Sr2MgAu3Sn4 [P-4m2] was studied in DFT (r2SCAN), where its average interband contribution to Im(ε) in the 800–2500 nm range equals 25.
Mg3Ni2Si4 [C2/m, monoclinic] was studied in DFT (r2SCAN), where its average interband contribution to Im(ε) in the 800–2500 nm range equals 30.
Within DFT (r2SCAN), Y5Mo2C7 [Cmmm] is found to have an average interband contribution to Im(ε) in the 800–2500 nm range of 17.
Within DFT (r2SCAN), Mn2CuAl [P4mm, tetragonal] is found to have an average interband contribution to Im(ε) in the 800–2500 nm range of 40.
Within DFT (r2SCAN), CuAu5 [Amm2, orthorhombic] is found to have an average interband contribution to Im(ε) in the 800–2500 nm range of 9.0.
CaMgNi2In4 [Amm2] was studied in DFT (r2SCAN), where its average interband contribution to Im(ε) in the 800–2500 nm range equals 33.
Within DFT (r2SCAN), Sr2Pd2Au15 [R-3m, rhombohedral] is found to have an average interband contribution to Im(ε) in the 800–2500 nm range of 24.
Within DFT (r2SCAN), Ca2MgAg3Sn4 [P-4m2] is found to have an average interband contribution to Im(ε) in the 800–2500 nm range of 23.